Simulation summary

Crystal, Symmetry, Case, Method, Result
TbB6(111) surface, Pm-3m, "outermost layer 3 B, subsurface Tb", DFT (r2SCAN), outward displacement of the outermost B atoms relative to the slab centre -0.12 angstrom
CoP2(100) surface, P2_1/c, "outermost layer P, subsurface Co", DFT (r2SCAN), outward displacement of the outermost P atoms relative to the slab centre -0.23 angstrom
Ga4NiCa(100) surface, Cmcm, "outermost layer Ga4NiCa, subsurface Ga4NiCa", DFT (r2SCAN), outward displacement of the outermost Ca atoms relative to the slab centre 0.15 angstrom; outward displacement of the outermost Ni atoms relative to the slab centre -0.07 angstrom
Ba3CaSi2, Ibam, "(010) surface, ending in Ba over Si", DFT (r2SCAN), outward displacement of the outermost Ba atoms relative to the slab centre -0.07 angstrom
CoB2S4O16(10-2) surface, P2_1/c, "outermost layer half a plane of O, subsurface half a plane of O and S", r2SCAN+U, outward displacement of the outermost O atoms relative to the slab centre 0.00 angstrom
Cs3AsSe4(001) surface, Pnma, "outermost layer Cs, subsurface Se, 2 Se, As and 2 Cs", r2SCAN+rVV10, outward displacement of the outermost Cs atoms relative to the slab centre 0.15 angstrom
Ag2TeO3(010) surface, P2_1/c, "outermost layer O, subsurface Ag", DFT (r2SCAN), outward displacement of the outermost O atoms relative to the slab centre -0.16 angstrom
TbNaP2S6(101) surface, P-1, "outermost layer 2 S, subsurface S", DFT (r2SCAN), outward displacement of the outermost S atoms relative to the slab centre -0.07 angstrom
AgF, P63/mmc, "(0001) surface, ending in half a plane of F over Ag", DFT (r2SCAN), outward displacement of the outermost F atoms relative to the slab centre -0.49 angstrom
Mg2AsN3(100) surface, Cmc2_1, "outermost layer Mg, subsurface N", DFT (r2SCAN), outward displacement of the outermost Mg atoms relative to the slab centre -0.13 angstrom
B6P(01-12) surface, R-3m, "outermost layer B, subsurface 2 B", DFT (r2SCAN), outward displacement of the outermost B atoms relative to the slab centre -0.14 angstrom
Ru2Ba3O9(01-12) surface, R-3c, "outermost layer O, subsurface BaO", DFT (r2SCAN), outward displacement of the outermost O atoms relative to the slab centre -0.06 angstrom